DFT results

NiSr2SbO6 (space group Fm-3m, No. 225) was studied in SCAN, where its cell volume equals 476.5 Å³ and its number of atoms in the cell equals 40.
ZnLiPS4 (space group I-4, No. 82) was studied in DFT-r2SCAN, where its unit cell volume equals 298.9 Å³ and its number of atoms in the cell equals 14.
Within r2SCAN+rVV10, TaI3Br (space group C2, No. 5) is found to have a unit cell volume of 697.6 Å³ and a number of atoms in the cell of 20.
AgKCl3 (space group C2/c, No. 15) was studied in vdW-DF-C09 (remark: doubtful: it relaxed to a cell whose proportions differ from the given one's by over 8%), where its cell volume V equals 505.3 Å³ and its number of formula units Z equals 4.
ordered Sn0.875Si0.125 (space group P3m1, No. 156) was studied in GFN1-xTB (tight binding), where its volume of the unit cell equals 260.2 Å³ and its number of atoms in the cell equals 8.
Within HSEsol, Mo4NbAl (space group P-3m1, No. 164) is found to have a unit cell volume of 92.41 Å³, a number of atoms in the cell of 6 and a volume per atom of 15.40 Å³.
Co5Ti3 (space group P4/mmm, No. 123) was studied in DFT-PBEsol, where its cell volume equals 96.98 Å³ and its number of atoms in the cell equals 8.
Within DFT-PBEsol, ZnPtSr2 (space group R3m, No. 160) is found to have a cell volume (hexagonal axes, 12 atoms) of 383.0 Å³.
HfHg2F6 (space group C2/c, No. 15) was studied in r2SCAN+rVV10, where its unit cell volume (Z = 4) equals 560.5 Å³.
Within r2SCAN+rVV10, Rb10Te4S (space group I4/m, No. 87) is found to have a cell volume V of 1438 Å³ and a number of formula units Z of 2.
Within r2SCAN+rVV10, TlK2RbI4 (space group P2/m, No. 10) is found to have a cell volume of 353.3 Å³ and a number of formula units Z of 1.
Within DFT-r2SCAN, ZnMn3B4 (space group Pmmm, No. 47) is found to have a cell volume V (Z = 1) of 72.48 Å³.
WV4Hf (space group F-43m, No. 216) was studied in optB88-vdW, where its unit cell volume equals 361.1 Å³, its number of atoms in the cell equals 24 and its volume per atom equals 15.05 Å³.
BiCuTe2 (space group Pnma, No. 62) was studied in DFT-PBEsol, where its unit cell volume equals 464.9 Å³ and its number of atoms in the cell equals 16.
Within DFT-r2SCAN, Na2BN2 (space group Immm, No. 71) is found to have a unit cell volume of 178.1 Å³, a number of atoms in the cell of 10 and a volume per atom of 17.81 Å³.
Within DFT-r2SCAN, Ti2NiAl3 (space group P4/mmm) is found to have a volume of the conventional unit cell of 87.48 Å³ and a number of atoms in the cell of 6.